{"compound": "tetragonal CaMnFeSi2", "space_group": "I-4m2, No. 119", "method": "GGA-PBEsol", "density of electronic states g(E) within roughly 0.2 eV on either side of the Fermi level [states/eV per atom]": 0.641, "near-E_F spin polarization [%]": -31.23, "largest on-site spin moment [μB]": 1.953}
{"compound": "InTe-I", "method": "r2SCAN+rVV10", "theoretical density [g/cm³]": 6.28, "cohesive energy E_c [eV atom⁻¹]": 2.95, "DOS at E_F [per eV per atom]": 0.024, "expt.": "density = 6.29 g/cm³ (tetragonal)"}
{"compound": "VCu3", "space_group": "I4/mmm", "system": "on the lattice of VNi3", "method": "HSE06", "theoretical band gap [eV]": 0.00}
{"compound": "triclinic Hg2P2O7·2H2O", "space_group": "P-1, No. 2", "method": "r2SCAN+rVV10", "theoretical density [g/cm³]": 5.51, "decomposition energy (negative if stable) [meV/atom]": 4, "cohesive energy E_c [eV atom⁻¹]": 4.07}
{"compound": "tetragonal Cs2AuBr", "space_group": "P4/mmm, No. 123", "method": "r2SCAN+rVV10", "m_h (∥ ab) [m_0]": 0.60, "effective hole mass along the crystallographic c axis [m_0]": 0.80}
{"compound": "cubic EuRh2", "space_group": "Fd-3m, No. 227", "method": "r²SCAN", "minimum Rh–Rh interatomic distance [Å]": 2.68, "shortest Eu–Rh bond length [Å]": 3.15}
{"compound": "matlockite-type CaClF", "method": "r²SCAN", "E_hull [meV/atom]": 0.0, "cohesive energy E_c [eV atom⁻¹]": 4.94, "theoretical density [g/cm³]": 3.06}
{"compound": "monoclinic BeCN2", "space_group": "Cm, No. 8", "method": "r2SCAN+rVV10", "stiffness matrix element C44 [GPa]": 204, "stiffness matrix element C55 [GPa]": 67.4, "stiffness matrix element C66 [GPa]": 26.2, "stiffness matrix element C15 [GPa]": -14.0, "stiffness matrix element C25 [GPa]": -44.8, "stiffness matrix element C35 [GPa]": -183}
{"compound": "TiFe2Pt", "space_group": "P4/mmm", "method": "r²SCAN", "avg. Bader charge (Ti) [e]": 1.41, "avg. Bader charge (Fe) [e]": 0.07, "avg. Bader charge (Pt) [e]": -1.55}
{"compound": "K2UTe3", "space_group": "C2/m", "method": "r2SCAN+rVV10", "shear modulus [GPa]": 14.6, "tensile modulus [GPa]": 36.7, "lateral contraction ratio ν": 0.26, "theoretical density [g/cm³]": 5.18, "bulk modulus (K) [GPa]": 25.3, "Ranganathan–Ostoja-Starzewski anisotropy index": 1.1}
{"compound": "NiGa/BP(001) interface", "method": "r2SCAN with HSE06 band edges", "remark": "this method failed a lab check: a barrier's change between two contacts on one III–V crystal; this method failed a lab check: a barrier's change between two nitrides or other such compounds on Si or Ge", "n-type SBH [eV]": 1.36, "p-type SBH [eV]": 0.58}
{"compound": "monoclinic ThU4O10", "space_group": "C2, No. 5", "method": "r2SCAN+U shifted to the HSE06 gap", "n(0)": 2.21, "electronic part of the relative permittivity (ε_el)": 4.86, "index of refraction n for 589 nm light": 2.31, "double refraction at long wavelengths": 0.037, "birefringence at 589 nm": 0.054, "direct-transition absorption onset at α = 1 × 10⁴ cm⁻¹ [eV]": 2.71}